crystal	symmetry	functional	result
AlSiTe	R-3m, no. 166	r2SCAN meta-GGA	cell volume (hexagonal axes, 18 atoms) 504.4 Å³; volume per atom 28.02 Å³
SrSiTeO6	P312, no. 149	r2SCAN meta-GGA	cell volume 115.6 Å³; number of atoms in the cell 9; volume per atom 12.84 Å³
Ni2Fe10O15(SeO3)2	R32, no. 155	r2SCAN+U+rVV10	cell volume (hexagonal axes, 105 atoms) 1142 Å³; volume per atom 10.88 Å³
copper antimony disulfide	C2/c, no. 15	DFT (PBEsol)	cell volume 321.5 Å³; number of atoms in the cell 16; volume per atom 20.09 Å³